First-principles data

r2SCAN gives barium iridium gallium silicide (BaIr₂GaSi) (P4/nmm) a plasma frequency of 3.76 eV, a rms Fermi velocity of 5.69 ×10⁵ m/s, a resistivity times mean free path of 20.4 ×10⁻¹⁶ Ω m², a lowest plasma frequency of 3.49 eV, a highest plasma frequency of 3.89 eV and a resistivity times mean free path along best axis of 18.7 ×10⁻¹⁶ Ω m².
r2SCAN predicts that neodymium gold germanide (NdAu₂Ge₂) (I4/mmm) has a resistivity times mean free path along worst axis of 18.5 ×10⁻¹⁶ Ω m².
GW (G0W0@r2SCAN) predicts that spinel Ni₂GeO₄ has a quasiparticle weight at valence top of 0.72 and a quasiparticle weight at conduction bottom of 0.81.
r2SCAN+rVV10 predicts that cesium bismuth chloride (CsBi₂Cl₈) (Cmmm) has a volume of 28.4 Å³/atom.